DFT results

formula & symmetry & case & theory & remark & result \\
\hline
KTlPuBr6 & P-31c & - & r²SCAN+U & - & K 3p electron count per atom (filled states) 6.0; DOS-weighted average of E − E$_{VBM}$ over occupied K 3p states -12.25 eV; Tl 6s electron count per atom (filled states) 2.0; DOS-weighted average of E − E$_{VBM}$ over occupied Tl 6s states -3.46 eV; Tl 6p electron count per atom (filled states) 0.7; Pu 6d electron count per atom (filled states) 2.3 \\
RbRuS$_2$ & C2/c & - & r²SCAN+rVV10 & - & DOS effective mass m$_d$* of the conduction band 8.9 m_0; effective density of states at the conduction band edge at 300 K 6.7e+20 per cm³; energy offset of the next same-spin conduction band 0.54 eV; effective mass of a hole (m*$_h$) 1.5 m_0; density of states effective mass of holes 2.6 m_0; VB effective density of states at 300 K 1e+20 per cm³ \\
tetragonal XeIF$_7$(112)/cubic ZrO$_2$(110) & - & - & r²SCAN+rVV10 with HSE06 band edges & - & valence-band offset (XeIF$_7$ minus ZrO$_2$) -0.639 eV; conduction-band offset (XeIF$_7$ minus ZrO$_2$) -0.942 eV \\
PtN$_2$S$_2$ & C2/m & electron trapped by its own lattice distortion & r²SCAN+rVV10 & no self-trapped carrier was found & E$_{trap}$ 0.00 eV \\
Nb$_3$P & I$\bar{4}$ & - & r2SCAN & - & shear modulus 78 GPa; Young modulus 207 GPa \\
Zn$_2$Fe$_3$Ge & R$\bar{3}$m & FM configuration & MS-B86bl & - & DOS within ~0.2 eV of E$_F$ 0.652 states/eV per atom; spin polarization P close to the Fermi level -52.30 %; maximum spin magnetic moment on a single atom 2.125 μB \\
FeRh$_5$ & Cmmm & - & r2SCAN & - & density of states at the Fermi energy 1.04 per eV per atom \\
Y$_4$N$_2$S$_3$ & C2/c & - & HSE06 & - & computed minimum direct band gap 2.57 eV; computed SOC-corrected band gap 2.57 eV \\
Chevrel-phase CeMo6Se8 & R-3 & - & r2SCAN & - & orbital-resolved DOS at E$_F$ for Ce 5d (eV⁻¹ per Ce atom) 0.18; orbital-resolved DOS at E$_F$ for Ce 4f (eV⁻¹ per Ce atom) 0.33; orbital-resolved DOS at E$_F$ for Mo 4d (eV⁻¹ per Mo atom) 0.80; orbital-resolved DOS at E$_F$ for Se 4p (eV⁻¹ per Se atom) 0.27 \\
Hg4SSeTe2 & I-42m & - & PBEsol & - & lowest q = 0 optical phonon frequency ν$_{opt}$ (minus sign if imaginary) 17.76 cm^-1 \\
AgGaGeTe$_4$ & I$\bar{4}$ & - & r²SCAN+rVV10 & - & elastic modulus c$_{16}$ -0.4 GPa \\
cubic HoTe(100)/orthorhombic ScAlN$_2$(010) [wurtzite (10-10)] & - & - & r²SCAN+rVV10 & this method failed a lab check: work of separation & W$_{sep}$ 1.56 J m⁻² \\
(10$\bar{1}$0) NaNbS$_2$ surface & P6$_3$/mmc & outermost layer S, subsurface NaNb, from the bulk band edges & r2SCAN & - & surface ionization potential 4.37 eV \\
LaCuS$_2$ & P2$_1$/c & N-on-S substitution, at (0.09, 0.73, 0.5) on a 4e lattice site & r²SCAN with HSE06 band edges & further charges may be stable & trap level E$_t$ − E$_v$ (1+/1-) 0.33 eV; trap depth E$_c$ − E$_t$ (1+/1-) 1.87 eV \\
AgNiPtO$_4$ & Imma & - & HSE06 & - & computed minimum direct band gap 0.54 eV \\
Cd6Te5Se & Cm & +0.75% biaxial strain in the (010) plane & r2SCAN & without LO-TO splitting & maximum zone-center phonon frequency (no LO-TO splitting) 170 cm^-1 \\
Lu$_3$Al$_5$O$_{12}$ garnet & - & neutral vacant O site, oxygen-rich environment & HSE06 & - & E$_f$ 6.59 eV \\
SrCa3Hf4O12 & Pm & Li on Ca's site, site 1b at 0.98 0.5 0.91 & r²SCAN with HSE06 band edges & - & ZPL position for electron capture by a center of charge 0 5.06 eV; reorganisation energy λ for electron capture by a centre of charge 0 1.26 eV; ⟨ħω⟩ (e⁻ capture, initial q = 0) 49 meV; Huang–Rhys factor S (lower bound, electron capture, q = 0) 25.7; classical ΔE$_b$ for nonradiative electron capture at charge 0 2.86 eV; PL peak position for radiative electron capture by the 0 charge state 3.80 eV \\
Li$_2$NiH$_6$ & Fm$\bar{3}$m & - & r2SCAN & - & energy separation between the two highest valence bands 0.28 eV \\
MgIn$_2$Te$_2$Se$_2$ & C2 & - & r²SCAN+rVV10 & without LO-TO splitting & maximum zone-center phonon frequency (no LO-TO splitting) 269 cm^-1 \\
AgMn(PO4)2 & P-1 & - & r²SCAN+U & - & magnetization 0.15 T \\
AgAuO·H$_2$O & P1 & - & r²SCAN+rVV10 & - & atomic volume 10.7 A^3/atom \\
Y$_2$Pt$_3$Zn & P6$_3$/mmc & - & r2SCAN & - & atomic volume 18.4 A^3/atom \\
La$_4$SbAsS$_2$ & P2/m & 121Sb Mössbauer resonance & r²SCAN+rVV10 & - & Sb Mössbauer isomer shift with respect to InSb 1.13 mm/s; quadrupole coupling eQV_zz at the Sb site -0.75 mm/s; principal EFG component V$_{zz}$ at the Sb site 1.72 ×10²¹ V/m²; electric field gradient asymmetry η at the antimony nucleus 0.60 \\